Calculated properties

DFT (r2SCAN) gives Y3Ir2Cu intermetallic (Pnma, #62) a ρλ along the worst axis of 61.2 ×10⁻¹⁶ Ω m².